Simulation summary

compound  symmetry  method  unit cell volume [Å³]  number of atoms in the cell  volume per atom [Å³]
PdS2SnTe  C2/m  rev-vdW-DF2  520.9  20  26.05